Computed values

Ca5Fe6O14 in Cm, No. 8 | HSE06 hybrid DFT | calculated band gap 3.98 eV
BaAl(BO3)F2 in P-62c, No. 190, conduction-band electrons | r2SCAN with spin–orbit coupling | highest power factor over relaxation time (300 K) 2.8 ×10¹⁰ W/(m K² s) | highest power factor over relaxation time (600 K) 7.6 ×10¹⁰ W/(m K² s) | highest power factor over relaxation time (900 K) 15 ×10¹⁰ W/(m K² s)
K2AuCuSe2 in C2/m, No. 12 | DFT (PBEsol) | lowest optical phonon at the zone centre (negative if imaginary) 23.06 cm⁻¹ | mean electronic relative permittivity 5.706 | long-wavelength refractive index (mean over directions) 2.389
CuAu-ordered GaSb0.5As0.5, antimony-on-arsenic antisite, at the chemical potential limit most favorable to the defect | r2SCAN+rVV10 with HSE06 band edges | formation energy with Fermi level in mid gap -0.04 eV
Ra3Sc2O5F2 in I4/mmm, No. 139 | r2SCAN meta-GGA | electron mass (in the ab plane) 0.46 m_e | electron mass (along c) 0.56 m_e
UB4 in P4/mbm, No. 127 | r2SCAN0 | formation energy -0.78 eV per atom; vs experiment: formation enthalpy -245.7 kJ/mol, or -0.5093 eV/atom (298 K)
non-crystalline SiO2–ZnO–Y2O3–Na2O (64.8 mol% SiO2, 25.3 mol% ZnO, 6 mol% Y2O3, 3.8 mol% Na2O) | r2SCAN+rVV10 (remark: a learned potential made the glass; this method failed its lab check; its conductivities tend to be low) | Allen-Feldman thermal conductivity (600 K) 0.793 W/(m K)
YZn2MoO6 in P42/n, No. 86 | r2SCAN meta-GGA | density 6.17 g/cm³ | energy above competing phases 104 meV/atom | cohesive energy 5.29 eV/atom
film of cubic PbTiO3(100) on GaSe(0001) (P63/mmc) | r2SCAN+rVV10 with HSE06 band edges | valence offset (film less substrate) -0.98 eV | conduction offset (film less substrate) -0.07 eV
MgGaF5 in C2/c, -3.6% biaxial strain in the (100) plane, other dimensions held | DFT (PBEsol) | hole mass (harmonic mean over directions) 3.641 m_e | energy relative to the unstrained cell 23.30 meV/atom | mean in-plane stress, positive in tension -9.360 GPa
ordered Na2SnSbI0.5Br0.5 in R3m, No. 160 | HSE06+D3 | calculated least direct gap 1.87 eV | density 4.49 g/cm³ | energy above competing phases 27 meV/atom
CoPd6Pt in C2/m | r2SCAN meta-GGA | magnetisation 0.45 T | spin polarisation at Fermi level -54 %
HfZrTiS6 in P3m1, No. 156, uniaxial strain ∥ [11-20]: -0.75% | r2SCAN+D3(BJ) | lowest optical phonon at the zone centre (negative if imaginary) 23.17 cm⁻¹
Ba24Zr3TcO31F in P4mm | HSE06 hybrid DFT | calculated band gap 2.28 eV
ThCr2Si2-type BaZn2P2 | HSE06 with spin–orbit coupling | undoped Seebeck coefficient (a, 300 K) -656 μV/K | undoped Seebeck coefficient (a, 600 K) -369 μV/K | undoped Seebeck coefficient (a, 900 K) -245 μV/K | undoped Seebeck coefficient (c, 300 K) 816 μV/K | undoped Seebeck coefficient (c, 600 K) 441 μV/K | undoped Seebeck coefficient (c, 900 K) 302 μV/K
Sr9Co2Mn5O21 in C2/c | r2SCAN+U | electron effective mass 46.00 electron masses
KMnCl3 in Pnma | r2SCAN+U | bulk over shear modulus 2.19 | longitudinal sound speed 4.52 km/s | transverse sound speed 2.40 km/s | mean sound speed 2.69 km/s | Debye temperature 274 K | minimum lattice thermal conductivity 0.61 W/(m K)
CdHg2S2Se in C2, No. 5 | DFT (PBEsol) | lowest optical phonon at the zone centre (negative if imaginary) 31.28 cm⁻¹
Ca2ZnNi2 in C2/m, No. 12 | r2SCAN-L | volume 19.0 Å³ per atom
ZrRhIn in P-62m | r2SCAN meta-GGA | formation energy -0.72 eV per atom
CsCl-type TiNi | rev-vdW-DF2 | isotropic shear modulus 26.7 GPa | isotropic Young's modulus 76.0 GPa | isotropic Poisson's ratio 0.425 | elastic constant C11 183 GPa | elastic constant C12 161 GPa | elastic constant C13 161 GPa; vs experiment: Young's modulus 83 GPa (austenite, approximate), Poisson's ratio 0.33 (austenite, typical value for wire), C11 180 GPa (B2), C12 150 GPa (B2); TiNi (phase not stated): shear modulus 27 GPa (parent (austenite) phase)
TaNi2Ru in I4/mmm, No. 139 | r2SCAN meta-GGA | magnetisation 0.26 T | spin polarisation at Fermi level -17 %
HfTaNb2O8 in C2/m, No. 12 | r2SCAN meta-GGA | volume 12.0 Å³ per atom
Mg3Se2S in Cmc21 | TASK | calculated excess of the least direct gap over the band gap in TASK 0.00 eV